Simulation summary

| compound | symmetry | system | method | remark | result |
|---|---|---|---|---|---|
| YScO3/K0.5Na0.5NbO3 on SrTiO3(001) | - | - | a dielectric-dependent hybrid with spin–orbit coupling | this method failed a lab check: barrier for electrons | electron barrier from the first layer into the second -3.682 eV |
| tetragonal BiCa$_2$ | I4/mmm | - | r²SCAN | - | bulk modulus 34 GPa |
| strontium (001)/magnesium fluoride (110) | - | - | r2SCAN+rVV10 with HSE06 band edges | - | electron barrier 1.33 eV |
| rhombohedral Br$_8$Ca$_3$Eu | R$\bar{3}$m | - | r2SCAN+rVV10 | - | mean Bader basin volume (Ca) 13.9 Å³; mean Bader basin volume (Eu) 20.5 Å³; mean Bader basin volume (Br) 41.2 Å³ |
| tetragonal ordered RuGe$_{0.5}$Sn$_{0.5}$ | P4/mmm | neutral Sn vacancy (V$_{\mathrm{Sn}}$), 32-atom simulation cell, with respect to the elemental phases | HSE06 | doubtful: it includes the strain energy of another functional's geometry | formation energy 0.9 eV |
| tetragonal K$_2$O$_4$RbRe | I$\bar{4}$ | biaxial ε$_∥$ = +0.8%, (001) plane | r²SCAN | - | lowest optical phonon at the zone centre (negative if imaginary) 83.51 cm⁻¹ |
| TaRhNi4 | F-43m | +1.5% biaxial strain in the (001) plane, other dimensions held | r²SCAN | - | lowest optical phonon at the zone centre (negative if imaginary) 110.6 cm⁻¹ |
| C3H5NSe2 | P-1 | - | r2SCAN+D4 | doubtful | mean electron effective mass 2.92 m_e |